{"formula": "Co3Ru", "sg": "P-6m2", "xc": "r²SCAN", "colour CIELAB (L*)": 88, "colour CIELAB (a*)": 1, "colour CIELAB (b*)": 1, "colour CIELAB (C*)": 1}
{"formula": "trigonal LaScIrO6", "sg": "P-31c, #163", "xc": "r²SCAN", "shear modulus [GPa]": 49.2, "Young's modulus [GPa]": 132, "Poisson ratio": 0.34, "density [g/cm³]": 6.26, "hydrostatic bulk modulus [GPa]": 133, "universal anisotropy index": 0.65}
{"formula": "LaYGa3", "sg": "Cmcm", "xc": "r²SCAN", "mean Bader charge (La) [e]": 1.45, "mean Bader charge (Y) [e]": 1.60, "mean Bader charge (Ga) [e]": -1.02}
{"formula": "RuInAs2", "sg": "Pmn21", "xc": "r2SCAN+rVV10", "density [g/cm³]": 8.00, "energy above competing phases [meV/atom]": 71, "cohesive energy [eV/atom]": 4.19, "states at Fermi level [per eV per atom]": 0.15}
{"formula": "vertical WTe2/HfSSe heterostructure of monolayers", "xc": "r2SCAN+rVV10 with HSE06 band edges", "remark": "unreliable, as it has next to no gap", "electron barrier from the lower sheet into the upper [eV]": 1.10}
{"formula": "monoclinic SrH2CaO2BrCl", "sg": "Cm, #8", "xc": "MACE-MPA-0 (machine-learned potential)", "formation energy [eV per atom]": -2.21}
{"formula": "SrSn(AsO4)2", "sg": "P-3", "xc": "r²SCAN", "bulk over shear modulus": 1.68, "longitudinal sound speed [km/s]": 4.30, "transverse sound speed [km/s]": 2.48, "mean sound speed [km/s]": 2.75, "Debye temperature [K]": 341, "minimum lattice thermal conductivity [W/(m K)]": 0.89}
{"formula": "tetragonal SrMg2PtIn", "sg": "I4mm, #107", "xc": "r²SCAN", "states at Fermi level with spin-orbit coupling [per eV per atom]": 0.52}